* Co1 Cu1 Mg1 Ni1 Se4 (P4/nmm): r²SCAN+rVV10 conventional cell volume (16 atoms) 278.2 Å³, volume per atom 17.39 Å³
* As2 Au1 Na5 (P63/mmc): DFT (r2SCAN) volume of the unit cell 397.4 Å³, number of formula units Z 2
* Co1 Mn3 Sn4 Y2 (P-4m2): DFT (PBEsol) unit-cell volume (10 atoms) 195.8 Å³
* Cu1 N28 Sc16 Ti14 (P2/m): DFT (r2SCAN) cell volume V (59 atoms) 636.0 Å³
* double perovskite Rb2KScF6 (Fm-3m): r²SCAN+rVV10 cell volume 719.2 Å³, number of formula units Z 4
* half-Heusler HfIrAs (F-43m): r²SCAN+D3(BJ) conventional cell volume (12 atoms) 224.1 Å³, volume per atom 18.67 Å³
* Hf2NbAu (P4/mmm): DFT (PBEsol) unit cell volume 75.91 Å³, number of atoms in the cell 4
* Ga3 Hg1 Ti4 (I4/mmm): BEEF-vdW unit cell volume (Z = 2) 266.6 Å³, volume per atom 16.66 Å³
* Ge1 Rh1 Zr4 (I422): SevenNet-0 (machine-learned potential) unit cell volume (Z = 2) 241.6 Å³, volume per atom 20.13 Å³
* TiO2-B: PET-OMat-S (machine-learned potential) unit cell volume (24 atoms) 293.5 Å³
* Ti2Ta2Ru5Ni (P4mm): PET-OMat-S (machine-learned potential) unit cell volume 147.9 Å³, number of formula units Z 1
* S4 Sn1 Sr3 (R3m): r²SCAN+rVV10 conventional cell volume (hexagonal axes, 24 atoms) 648.0 Å³, volume per atom 27.00 Å³
* Al1 C1 Lu1 O1 (P63mc): DFT (r2SCAN) cell volume V (Z = 2) 101.6 Å³, volume per atom 12.70 Å³
* Ag3 Au1 Cu2 Sn2 (Amm2): DFT (PBEsol) cell volume (16 atoms) 270.6 Å³, volume per atom 16.91 Å³
* PdAgC2 (P63/mmc): MS1 unit cell volume (8 atoms) 100.6 Å³
* As7 Ge4 In1 Rb2 (Cm): DFT (r2SCAN) volume of the conventional unit cell 798.8 Å³, number of formula units Z 2, volume per atom 28.53 Å³
* Au2 Li1 Mn1 (Fm-3m): DFT (PBEsol) unit cell volume 240.6 Å³, number of atoms in the cell 16, volume per atom 15.04 Å³
* Co3 Fe5 (R32): DFT (r2SCAN) unit cell volume (hexagonal axes, 24 atoms) 277.7 Å³
* Mo3 O12 W1 (Cm): DFT (r2SCAN) cell volume V 451.1 Å³, number of formula units Z 2
* C2H5F6N2Sb (P21/c): DFT (LDA) volume of the conventional unit cell (64 atoms) 640.6 Å³
* NbW6 (Fmmm): PET-OMat-S (machine-learned potential) cell volume V (28 atoms) 459.9 Å³
* double perovskite Sr2SmTaO6: DFT (r2SCAN) conventional cell volume (20 atoms) 290.6 Å³
* La3Ti4O12 (Im-3): DFT (r2SCAN) volume of the conventional unit cell (38 atoms) 474.6 Å³
* ordered In0.5Ga0.5Se (P63mc): PBE+D3(BJ) unit cell volume 215.3 Å³, number of atoms in the cell 8